Calculated properties

compound	space group	system	method	result
Cr$_4$N	Cmmm	at a pressure of 5 GPa	r²SCAN	longest distance from N to its first shell of neighbours 1.922 Å; change in volume -1.643 %
HfZr$_2$VN$_4$	Cm	+0.75% [100] uniaxial strain	PBEsol	longest distance from N to its first shell of neighbours 2.300 Å; mean transverse strain -0.200 %